MACE-MPA-0 (machine-learned potential) gives Ba5Ca3Cd2 [P1] a cell volume V of 465.0 Å³ and a number of formula units Z of 1. r²SCAN+rVV10 gives K3Y2SbTe6 [C2/m, #12] a cell volume of 841.4 Å³ and a number of atoms in the cell of 24. SevenNet-0 (machine-learned potential) predicts that Co2PtPd [Pmmm, #47] has a unit cell volume of 53.90 Å³, a number of formula units Z of 1 and a volume per atom of 13.48 Å³. BEEF-vdW gives I2BrF [C2/m, #12] a unit cell volume of 649.9 Å³, a number of formula units Z of 4 and a volume per atom of 40.62 Å³. MACE-MPA-0 (machine-learned potential) predicts that NaLiTa2O6 [R3, #146] has a cell volume (hexagonal axes) of 375.6 Å³ and a number of formula units Z of 3. DFT (PBE) predicts that TaAl [P4/mmm, #123] has a conventional cell volume (Z = 1) of 33.63 Å³. DFT (r2SCAN) predicts that Mg2Pd5Ag2Au3 [C2/m, #12] has a conventional cell volume of 387.0 Å³ and a number of atoms in the cell of 24. DFT (r2SCAN) predicts that Ca3Ag7Zn2 [R-3m, #166] has a unit-cell volume (hexagonal axes, Z = 3) of 743.0 Å³ and a volume per atom of 20.64 Å³. r²SCAN+SOC predicts that TaVC [Cm, #8] has a volume of the conventional unit cell of 222.4 Å³ and a number of formula units Z of 6. DFT (r2SCAN) predicts that Nb2B2C [P-6m2] has a volume of the conventional unit cell of 100.2 Å³ and a number of formula units Z of 2. DFT (r2SCAN) predicts that In3BNAs3 [R3m, #160] has a unit cell volume (hexagonal axes, Z = 3) of 551.9 Å³. DFT (PBEsol) gives MnFe3PtPd [Pmm2, #25] (remark: doubtful) a unit cell volume of 74.91 Å³ and a number of atoms in the cell of 6.